Computed values

| formula | space group | case | functional | result |
|---|---|---|---|---|
| orthorhombic VO2 (vanadium dioxide) | Pnma | 600 K | r²SCAN+U | frequency at which the normalised accumulated lattice thermal conductivity for 100 nm crystallites reaches 50% 101 cm^-1; frequency at which the normalised accumulated lattice thermal conductivity for 100 nm crystallites reaches 90% 363 cm^-1 |
| defect spinel Zn2Ti3O8 | - | 600 K | r2SCAN | frequency at which the normalised accumulated lattice thermal conductivity for 100 nm crystallites reaches 50% 56 cm^-1; frequency at which the normalised accumulated lattice thermal conductivity for 100 nm crystallites reaches 90% 115 cm^-1 |
| bixbyite-type iron sesquioxide | - | 600 K | r²SCAN+U | frequency at which the normalised accumulated lattice thermal conductivity for 100 nm crystallites reaches 50% 79 cm^-1; frequency at which the normalised accumulated lattice thermal conductivity for 100 nm crystallites reaches 90% 216 cm^-1 |
| cubic Be3Mn4Ge3O12S | P-43n | 600 K | r²SCAN+U | frequency at which the normalised accumulated lattice thermal conductivity for 100 nm crystallites reaches 50% 59 cm^-1; frequency at which the normalised accumulated lattice thermal conductivity for 100 nm crystallites reaches 90% 145 cm^-1 |
| orthorhombic PbB5O7F3 | Cmc21 | 300 K | r2SCAN | frequency at which the normalised accumulated lattice thermal conductivity for 100 nm crystallites reaches 90% 604 cm^-1 |
| GaAlO3 | Pna21 | at 300 K | r2SCAN | frequency at which the normalised accumulated lattice thermal conductivity for 100 nm crystallites reaches 50% 81 cm^-1; frequency at which the normalised accumulated lattice thermal conductivity for 100 nm crystallites reaches 90% 348 cm^-1 |
| monoclinic Pb2O3 (lead sesquioxide) | P21/c | 600 K | r2SCAN | frequency at which the normalised accumulated lattice thermal conductivity for 100 nm crystallites reaches 50% 40 cm^-1; frequency at which the normalised accumulated lattice thermal conductivity for 100 nm crystallites reaches 90% 333 cm^-1 |
| triclinic MgGaAlTe3Se | P1 | 300 K | r²SCAN+rVV10 | frequency at which the normalised accumulated lattice thermal conductivity for 100 nm crystallites reaches 50% 42 cm^-1; frequency at which the normalised accumulated lattice thermal conductivity for 100 nm crystallites reaches 90% 83 cm^-1 |
| cubic PtIn6Si2O9 | Fm-3m | 300 K | r2SCAN | frequency at which the normalised accumulated lattice thermal conductivity for 100 nm crystallites reaches 50% 60 cm^-1; frequency at which the normalised accumulated lattice thermal conductivity for 100 nm crystallites reaches 90% 214 cm^-1 |
| monoclinic CaB6O10 (calcium hexaborate) | P21/c | 300 K | r2SCAN | frequency at which the normalised accumulated lattice thermal conductivity for 100 nm crystallites reaches 50% 74 cm^-1; frequency at which the normalised accumulated lattice thermal conductivity for 100 nm crystallites reaches 90% 576 cm^-1 |
| BaGdCuTe3 | Cmcm | at 600 K | r²SCAN+rVV10 | frequency at which the normalised accumulated lattice thermal conductivity for 100 nm crystallites reaches 50% 38 cm^-1; frequency at which the normalised accumulated lattice thermal conductivity for 100 nm crystallites reaches 90% 95 cm^-1 |
| orthorhombic Sr2CaP2 | Cmc21 | 300 K | r²SCAN+rVV10 | frequency at which the normalised accumulated lattice thermal conductivity for 100 nm crystallites reaches 50% 47 cm^-1; frequency at which the normalised accumulated lattice thermal conductivity for 100 nm crystallites reaches 90% 172 cm^-1 |
| trigonal CaPbMnCl6 | P-31c | 300 K | r²SCAN+U+rVV10 | frequency at which the normalised accumulated lattice thermal conductivity for 100 nm crystallites reaches 50% 31 cm^-1; frequency at which the normalised accumulated lattice thermal conductivity for 100 nm crystallites reaches 90% 155 cm^-1 |
| orthorhombic In2VO5 | Pna21 | 600 K | r²SCAN+U | frequency at which the normalised accumulated lattice thermal conductivity for 100 nm crystallites reaches 50% 69 cm^-1; frequency at which the normalised accumulated lattice thermal conductivity for 100 nm crystallites reaches 90% 363 cm^-1 |
| orthorhombic SrMoO4 (strontium molybdate) | Cmcm | 300 K | r2SCAN | frequency at which the normalised accumulated lattice thermal conductivity for 100 nm crystallites reaches 50% 61 cm^-1; frequency at which the normalised accumulated lattice thermal conductivity for 100 nm crystallites reaches 90% 140 cm^-1 |
| triclinic SrNi2(PO4)2 | P-1 | 600 K | r²SCAN+U | frequency at which the normalised accumulated lattice thermal conductivity for 100 nm crystallites reaches 50% 64 cm^-1; frequency at which the normalised accumulated lattice thermal conductivity for 100 nm crystallites reaches 90% 284 cm^-1 |
| CaGe(BO3)2 | R-3 | at 300 K | r2SCAN | frequency at which the normalised accumulated lattice thermal conductivity for 100 nm crystallites reaches 50% 118 cm^-1; frequency at which the normalised accumulated lattice thermal conductivity for 100 nm crystallites reaches 90% 255 cm^-1 |
| CuPt-type In0.5Ga0.5As | - | 300 K | r²SCAN+rVV10 | frequency at which the normalised accumulated lattice thermal conductivity for 100 nm crystallites reaches 50% 63 cm^-1; frequency at which the normalised accumulated lattice thermal conductivity for 100 nm crystallites reaches 90% 140 cm^-1 |
| monoclinic CoP2 (cobalt diphosphide) | P21/c | 300 K | r2SCAN | frequency at which the normalised accumulated lattice thermal conductivity for 100 nm crystallites reaches 50% 183 cm^-1; frequency at which the normalised accumulated lattice thermal conductivity for 100 nm crystallites reaches 90% 287 cm^-1 |
| monoclinic CuZn2F6 | P21/c | 300 K | r2SCAN | frequency at which the normalised accumulated lattice thermal conductivity for 100 nm crystallites reaches 50% 65 cm^-1; frequency at which the normalised accumulated lattice thermal conductivity for 100 nm crystallites reaches 90% 174 cm^-1 |
| cubic Ca3P2 (calcium phosphide) | Ia-3 | 300 K | r²SCAN+rVV10 | frequency at which the normalised accumulated lattice thermal conductivity for 100 nm crystallites reaches 50% 67 cm^-1; frequency at which the normalised accumulated lattice thermal conductivity for 100 nm crystallites reaches 90% 180 cm^-1 |
| monoclinic NiV2O6 (nickel metavanadate) | C2/c | 600 K | r²SCAN+U | frequency at which the normalised accumulated lattice thermal conductivity for 100 nm crystallites reaches 50% 103 cm^-1; frequency at which the normalised accumulated lattice thermal conductivity for 100 nm crystallites reaches 90% 761 cm^-1 |
| Dy3WO6(BO3) | P63 | at 300 K | r2SCAN | frequency at which the normalised accumulated lattice thermal conductivity for 100 nm crystallites reaches 50% 55 cm^-1; frequency at which the normalised accumulated lattice thermal conductivity for 100 nm crystallites reaches 90% 231 cm^-1 |
| trigonal AgSbTeO6 | P-31c | 600 K | r2SCAN | frequency at which the normalised accumulated lattice thermal conductivity for 100 nm crystallites reaches 50% 136 cm^-1; frequency at which the normalised accumulated lattice thermal conductivity for 100 nm crystallites reaches 90% 325 cm^-1 |